Calculated properties

| crystal | space group | system | method | result |
|---|---|---|---|---|
| Zr3Ge0.25As0.75 | P42/n | random alloy | DFT (r2SCAN) | E_mix -2.3 meV atom⁻¹; regular solution parameter Ω -0.049 eV per shared site; mass per unit volume 6.93 g cm⁻³; departure of the cell volume from Vegard's law (positive if larger) 0.0 % |
| hexagonal Be2 Cl1 Zr2 | P63/mmc, hexagonal | - | DFT (r2SCAN) | mass per unit volume 4.97 g cm⁻³; E_coh 4.74 eV/atom; Fermi-level density of states 0.393 per eV per atom |
| tetragonal Ga1 Nb2 Ru3 | P4/mmm, tetragonal | - | DFT (r2SCAN) | principal EFG component V_zz at the Nb site 2.85 ×10²¹ V/m²; EFG asymmetry (Nb) 0.00; Nb quadrupolar coupling constant C_Q (absolute value) 22.1 MHz; frequency of the uppermost Nb NQR line 3.68 MHz; principal EFG component V_zz at the Ga site -4.13 ×10²¹ V/m²; EFG asymmetry (Ga) 0.00 |
| orthorhombic lanthanum cobaltite (LaCoO3) | Pnma, orthorhombic | - | r²SCAN+U | Bader volume averaged over La sites 17.1 Å^3; Bader volume averaged over Co sites 7.2 Å^3 |
| orthorhombic lithium hydroxide chloride (Li2(OH)Cl) | Pnma, orthorhombic | - | DFT (r2SCAN) | shear modulus of elasticity 10 GPa; tensile modulus 27 GPa |
| monoclinic Mn2 Na3 O6 Sb1 | C2/m, monoclinic | (131) surface plane, top layer O, then Na3Mn2SbO4 | r²SCAN+U | atom-projected moment m of the Mn atoms closest to the surface 4.05 μ_B |
| orthorhombic Ca1 Hf1 Ni10 | Pmmm, orthorhombic | - | DFT (r2SCAN) | magnetic moment at the Ca site -0.04 μ_B; magnetic moment at the Hf site -0.10 μ_B |
| tetragonal Ca2 In1 O1 Sr1 | P4/mmm, tetragonal | - | r²SCAN+rVV10 | mean net atomic charge of Sr from Bader analysis 1.28 e; mean net atomic charge of Ca from Bader analysis 1.34 e; mean net atomic charge of In from Bader analysis -2.38 e; mean net atomic charge of O from Bader analysis -1.58 e |
| tetragonal Cu2 P2 Si1 | I-42d, tetragonal | - | DFT (r2SCAN) | shear modulus of elasticity 50.3 GPa; tensile modulus 131 GPa; Poisson ratio (ν) 0.30; mass per unit volume 4.61 g cm⁻³; bulk modulus of elasticity 112 GPa; universal anisotropy factor A_U 0.28 |
| HfGa | Pbcm | - | DFT (r2SCAN) | ħω_p (intraband, unscreened) 2.33 eV; smallest eigenvalue of the unscreened plasma frequency tensor 1.21 eV; lowest plasmon energy 16.87 eV; total solar absorptance of an opaque surface 45 %; T_vis of a 10 nm film 24 %; energy width ΔE of the hyperbolic window 0.00 eV |
| tetragonal O7 Rh1 Sr3 Ti1 | I4mm, tetragonal | - | DFT (r2SCAN) | spontaneous magnetization 0.082 T; spin polarisation at the Fermi level -91 % |
| orthorhombic As1 P2 Ta2 Zr1 | Amm2, orthorhombic | - | PET-MAD-S 1.6 (machine-learned potential) | lowest q = 0 optical phonon frequency ν_opt (minus sign if imaginary) 128.4 cm-1 |
| CdI2-type nickel dioxide | - | strained +1.12% in shear between [11-20] and [1-100] | MACE-MPA-0+D3(BJ) (machine-learned potential) | total energy per atom referenced to zero strain 0.234 meV atom⁻¹; shearing stress 0.621 GPa |
| orthorhombic Hf3 Rh4 Si4 | Immm, orthorhombic | - | DFT (r2SCAN) | reflectivity at 450 nm 51 %; reflectivity at 550 nm 49 %; reflectivity at 633 nm 51 %; reflectivity at 650 nm 51 % |
| hexagonal B1 Co1 Nb1 | P-62m, hexagonal | compare: mixture | DFT (LDA) | V_0 (LDA) 10.47 Å3/atom; formation energy in the local density approximation -0.617 eV/atom; maximum local magnetic moment (LDA) 0.06 μ_B |
| hexagonal Al1 Mn1 Nb1 | P63/mmc, hexagonal | - | TM | enthalpy of formation -0.20 eV/atom |